Computed values

According to r2SCAN meta-GGA, Ba5BiSc2O7 in P4/mmm has a unit cell volume of 305.9 Å³ and a number of atoms in the cell of 15.
At the DFT (PBEsol) level, rock-salt LaTe in Fm-3m shows a unit cell volume (8 atoms) of 261.0 Å³ and a volume per atom of 32.62 Å³.